Cd31RuO16Te16 [C2, no. 5]
functional: DFT (r2SCAN)
remark: the magnetic order is undecided
net magnetic moment: 0.00 μB/formula unit

Y2TiIrSi2 [P-4m2, no. 115]
functional: DFT (PBEsol)
remark: another spin order may be lower
net moment: 0.80 μB/formula unit

Sr2Fe3O6Cl [P-421m, no. 113]
functional: DFT (r2SCAN)
net magnetisation: 0.00 μB per formula unit

Mo7CuCd2 [C2/m, no. 12]
functional: DFT (r2SCAN)
net moment: 0.00 μB/formula unit

Nb2S2IBr [Imm2, no. 44]
functional: r²SCAN+rVV10
total magnetic moment: 0.00 μB/formula unit

YVI5 [P2/c, no. 13]
functional: r²SCAN+U+rVV10
remark: the magnetic order is undecided
net magnetic moment: 0.00 μB per formula unit

Ba2Ta4Nb3O8S2 [I4/mmm, no. 139]
functional: DFT (r2SCAN)
magnetic moment per formula unit: 0.00 μB

Th2FeSi3 [P6/mmm, no. 191]
functional: DFT (r2SCAN)
magnetic moment per formula unit: 0.00 μB